When Ti2CdN [P6_3/mmc] (spin-orbit: if heavy) is calculated with phonons alone in r²SCAN, at 300 K, the ρph(300 K) from r2SCAN with any SOC correction is 22.18 μΩ·cm and the electronic mean free path ℓ at T = 300 K from r²SCAN, with any spin–orbit coupling correction included is 7.4 nm.
When RbK3O [Cmcm] (spin-orbit: if heavy) is calculated with phonons alone in r²SCAN, at 300 K, the ρph(300 K) from r2SCAN with any SOC correction is 56.27 μΩ·cm and the electronic mean free path ℓ at T = 300 K from r²SCAN, with any spin–orbit coupling correction included is 13.5 nm.
We ran the Boltzmann equation for a metal (on r²SCAN's electron-phonon coupling, with PBEsol's spin-orbit correction) on OsIr7Al8 [Pm-3m] (spin-orbit: if heavy) and found that its ρph(300 K) from r2SCAN with any SOC correction is 2.30 μΩ·cm, its ρph(300 K) along the best-conducting direction (r2SCAN, SOC-corrected where applicable) is 2.30 μΩ·cm, its ratio of worst-direction to best-direction resistivity in r2SCAN, after any SOC correction is 1.00, its electronic mean free path ℓ at T = 300 K from r²SCAN, with any spin–orbit coupling correction included is 133.0 nm, its τ_Drude (300 K, r2SCAN, SOC-corrected where applicable) is 113.1 fs and its r2SCAN resistivity of a square wire of width 8 nm at 300 K, including any spin-orbit correction is 35.6 μΩ·cm.
When Ti3SiC2 MAX phase (spin-orbit: if heavy) is calculated with phonons alone in r²SCAN, at 300 K, the ρph(300 K) from r2SCAN with any SOC correction is 18.79 μΩ·cm and the electronic mean free path ℓ at T = 300 K from r²SCAN, with any spin–orbit coupling correction included is 9.0 nm.